Calculated properties

Calculations on TaMoRuCo2Rh3 (space group Pm) with SOGGA yield a formation energy of -0.27 eV per atom.